Computed values

formula  symmetry  theory  result
NaIn$_2$GaBr$_4$  P2/m  OFR2  cell volume V 245.1 Å³; number of atoms in the cell 8
Li$_2$Ca$_2$Ta$_3$O$_{10}$  I4/mmm  r2SCAN  unit-cell volume (34 atoms) 408.0 Å³
CsAgTe  P$\bar{6}$m2  r2SCAN+SOC  cell volume 113.5 Å³; number of formula units Z 1
Gd$_2$NiCoO$_6$  R$\bar{3}$  r2SCAN+U  cell volume V (hexagonal axes, 30 atoms) 323.7 Å³